Simulation summary

- BaMnO2 (01-12) in P3121: PET-MAD, on structures that it relaxed and DFT didn't (remark: on (01−12), next to Mn) barrier to splitting adsorbed H2 by a learned potential, which relaxed the structures 0.01 eV, transition-state energy for splitting H2 by a learned potential, which relaxed the structures -0.59 eV, energy of H2's fragments side by side by a learned potential, which relaxed the structures -0.90 eV